Calculated properties

Lu3AlO6 (R-3) by r2SCAN with the gap of HSE06, with independent particles -> film extinction coefficient at 365 nm 0.00, film refractive index at 365 nm 1.97